DFT results

DFT (r2SCAN) predicts that LiCoPdF₆ [P4₂nm] has a unit cell volume (18 atoms) of 207.9 Å³. DFT-LDA gives In₃Ga₂P₄Sb [Cm] a unit cell volume (20 atoms) of 485.9 Å³. HSE06+D3(BJ) predicts that Hf₂SnS₂Se₄ [P3m1] has a unit cell volume (9 atoms) of 206.0 Å³. r2SCAN+U+rVV10 gives CsNaV2Br8 [R-3] a unit cell volume (hexagonal axes) of 1185 Å³ and a number of atoms in the cell of 36. DFT (PBE) predicts that Sn₃C [P3m1] has a unit cell volume of 97.26 Å³ and a number of formula units Z of 1. DFT (r2SCAN) gives Ti₄MoIn₃ [P4/mmm] a unit cell volume of 146.5 Å³, a number of formula units Z of 1 and a volume per atom of 18.31 Å³. DFT (r2SCAN) gives Nb₅Te₄ [I4/m] a unit cell volume (Z = 2) of 399.4 Å³. MACE-MPA-0 (machine-learned potential) gives Sr₄SO₃ [P4̄3m] a unit cell volume (Z = 1) of 203.3 Å³.